Crystal & Symmetry & Theory & Result \\
\hline
B2 RuAl & Pm-3m & SevenNet-0 (machine-learned potential) & volume of the unit cell 27.19 Å³; number of formula units Z 1 \\
NaGe2N3 & Cmc21 & HSE06 & volume of the unit cell 291.6 Å³; number of atoms in the cell 24; volume per atom 12.15 Å³ \\
BiGa7Nb8O32 (bismuth gallium niobium oxide) & Cm & r²SCANh & volume of the unit cell 1227 Å³; number of formula units Z 2 \\
LiZnP & P63mc & r2SCAN & volume of the unit cell 89.88 Å³; number of formula units Z 2 \\
MgGeP2 & I-42d & r²SCAN+D3(BJ)-ATM & volume of the unit cell (16 atoms) 349.0 Å³ \\
Hf-Fe-Co compound Hf6Fe5Co & Immm & PBEsol & volume of the unit cell 358.1 Å³; number of formula units Z 2; volume per atom 14.92 Å³ \\
Ca-Al-Zn compound CaAl3Zn & I4mm & BEEF-vdW & volume of the unit cell 201.5 Å³; number of atoms in the cell 10 \\
SnZnO2 & P4/nmm & rev-vdW-DF2 & volume of the unit cell 120.9 Å³; number of atoms in the cell 8 \\
SrRuB (strontium ruthenium boride) & P4/nmm & r2SCAN & volume of the unit cell 143.2 Å³; number of formula units Z 2 \\
Sn2Cd3Se2Te3 & C2/m & r2SCAN & volume of the unit cell (Z = 2) 556.8 Å³; volume per atom 27.84 Å³ \\
Li2SnO3 (lithium tin oxide) & C2/c & PBEsol & volume of the unit cell (24 atoms) 283.0 Å³ \\
Cu2InGaSe2S2 & Fmm2 & r2SCAN & volume of the unit cell (32 atoms) 685.6 Å³ \\